Simulation summary

chalcopyrite CuBSe2 by r²SCAN → thermal expansion coefficient along the a axis at room temperature 13.8 ×10⁻⁶ K⁻¹, linear thermal expansion coefficient αb at room temperature 13.8 ×10⁻⁶ K⁻¹, coefficient of thermal expansion (CTE) in the c direction at room temperature 0.9 ×10⁻⁶ K⁻¹
CaRuO3 in Cmcm by r²SCAN → average electron effective mass 1.30 m0
Hf2ZrGeSe8 in Cmmm, no. 65 by r²SCAN → density 6.199 g cm⁻³, mean nearest-neighbour distance 2.611 Å, unit-cell parameter a 8.838 Å, b 8.992 Å, cell parameter along the c axis 7.770 Å, average nearest-neighbor distance at the 3-coordinate Se site 2.647 Å
strontium lead arsenide SrPb2As2 in R-3m, no. 166 by HSE → theoretical Eg^dir 0.07 eV, theoretical band gap including spin-orbit coupling 0.14 eV, theoretical lowest direct bandgap including spin-orbit interaction 0.17 eV
MnPS3 in P-31m, no. 162, temperature: 300 K by r2SCAN+rVV10 → median group velocity of heat-carrying phonons along the direction of lowest thermal conductivity 2.0 km/s, median relaxation time τ of the heat carriers in the most thermally resistive direction 32 ps
MnAu3Cd intermetallic in P2_1/m, no. 11 by PBEsol+DMFT → highest long-lived on-site d-electron moment in the paramagnetic (PM) phase 3.827 Bohr magnetons, largest unscreened (instantaneous) d-shell local moment 3.908 Bohr magnetons
Y3Ir2PtIn2Sn in Amm2, no. 38 by r²SCAN → wavelength of the reflectance dip 620 nm, reflectance at the dip 45 %
SrCaSn2Te4 in P2/m, at 300 K by r2SCAN+rVV10 → median mean free path of heat carriers 16 nm, median heat-carrier speed 1.6 km/s, κ-weighted median phonon relaxation time 7.2 ps
potassium thallium gallium oxide K2TlGaO4 in I-4, no. 82 by r²SCAN → principal EFG component Vzz at the Tl site 17.9 ×10²¹ V/m², Tl quadrupolar asymmetry parameter ηQ 0.00, principal EFG component Vzz at the Ga site 4.76 ×10²¹ V/m², Ga quadrupolar asymmetry parameter ηQ 0.00, magnitude of the Ga quadrupole coupling constant 19.7 MHz, highest nuclear quadrupole resonance frequency of gallium 9.83 MHz
cobalt iridium oxide Co2IrO6 in P4_2/mnm, no. 136 by r2SCAN+U → electron effective mass mn* (density of states) 5.7 m0, NC (300 K) 3.4e+20 cm^-3, energy separation to the next conduction band of the same spin 0.00 eV, hole effective mass 2.5 m0, density-of-states mass md* for holes 6.1 m0, 300 K effective density of valence-band states NV 3.7e+20 cm^-3
FrWCl7 in P1 by r²SCAN → cell volume per atom 34 Å^3/atom
Ta2NbSi3C6 in P3m1 by r2SCAN-L → enthalpy of formation 0.0 eV atom⁻¹
TaNb5Ru6 intermetallic in Immm, no. 71 by r²SCAN → G-modulus 88.4 GPa, Young modulus 237 GPa, Poisson's ratio ν 0.34, density 11 g cm⁻³, hydrostatic bulk modulus 250 GPa, universal anisotropy factor AU 0.13
tin molybdenum oxide SnMoO2 in C2/m, no. 12 by HSE06+D3 → cell volume per atom 14 Å^3/atom
Nb2NiPd intermetallic in P4/mmm, no. 123 by r²SCAN → density of states at the Fermi level 0.81 per eV per atom
Mg2Y3 in P4/mmm by GGA-PBEsol → enthalpy of formation -0.1 eV atom⁻¹